1. Zn(OH)2 (space group P212121, #19): DFT (r2SCAN) elastic constant C44 16.5 GPa, elastic constant C55 26.2 GPa, elastic constant C66 14.5 GPa
2. Ag2HgGeSe2S2 (space group Fmm2, #42): r2SCAN+rVV10 elastic constant C44 10.5 GPa, elastic constant C55 20.2 GPa, elastic constant C66 7.8 GPa
3. Mn2P2S7 (space group C2, #5): DFT (r2SCAN) elastic constant C44 10.9 GPa, elastic constant C55 10.5 GPa, elastic constant C66 17.2 GPa, elastic constant C15 -4.1 GPa, elastic constant C25 4.8 GPa, elastic constant C35 9.6 GPa
4. NiRh6Al5 (space group Cmmm): DFT (r2SCAN) elastic constant C11 373 GPa, elastic constant C12 122 GPa, elastic constant C13 148 GPa, elastic constant C22 380 GPa, elastic constant C23 148 GPa, elastic constant C33 344 GPa
5. Ca2Pd3AgSb4 (space group P-4m2, #115): DFT (r2SCAN) elastic constant C11 92.0 GPa, elastic constant C12 66.7 GPa, elastic constant C13 72.9 GPa, elastic constant C33 120 GPa, elastic constant C44 15.0 GPa, elastic constant C66 21.3 GPa
6. NaPr2(SO4)2F3 (space group C2/c): DFT (r2SCAN) elastic constant C46 -2.4 GPa
7. CaGaSi (space group P-6m2, #187): DFT (r2SCAN) elastic constant C11 163 GPa, elastic constant C12 60.7 GPa, elastic constant C13 19.3 GPa, elastic constant C33 89.6 GPa, elastic constant C44 39.3 GPa
8. Tb3CuSnS7 (space group P63): DFT (r2SCAN) elastic constant C11 117 GPa, elastic constant C12 41.2 GPa, elastic constant C13 49.6 GPa, elastic constant C33 77.0 GPa, elastic constant C44 32.4 GPa
9. La4Au3Zn (space group Pmm2, #25): DFT (r2SCAN) elastic constant C44 25.8 GPa, elastic constant C55 3.8 GPa, elastic constant C66 28.8 GPa
10. MnNb2Te4 (space group C2/m, #12): DFT (r2SCAN) elastic constant C44 44.2 GPa, elastic constant C55 24.6 GPa, elastic constant C66 19.6 GPa, elastic constant C15 -11.0 GPa, elastic constant C25 9.6 GPa, elastic constant C35 -3.8 GPa
11. ScFe2Ga2C (space group P4/mmm, #123): DFT (r2SCAN) elastic constant C11 287 GPa, elastic constant C12 64.1 GPa, elastic constant C13 76.2 GPa, elastic constant C33 181 GPa, elastic constant C44 62.1 GPa, elastic constant C66 69.4 GPa
12. La5Te5S2 (space group C2/m, #12): r2SCAN+rVV10 elastic constant C44 18.5 GPa, elastic constant C55 19.7 GPa, elastic constant C66 40.7 GPa, elastic constant C15 -4.4 GPa, elastic constant C25 -1.0 GPa, elastic constant C35 -2.6 GPa